Computed values

formula, symmetry, theory, magnetic moment per formula unit [μB]
orthorhombic dipotassium triselenide, Pnma, r2SCAN, 0.00